First-principles data

ZrWNb2N4 (P3m1) / MACE-MPA-0 (machine-learned potential) / lowest optical phonon at the zone centre (negative if imaginary) 80.24 cm⁻¹
CsRb2Ir3S6 (Cm), -2% biaxial strain in the (001) plane / DFT-r2SCAN / lowest optical phonon at the zone centre (negative if imaginary) 69.98 cm⁻¹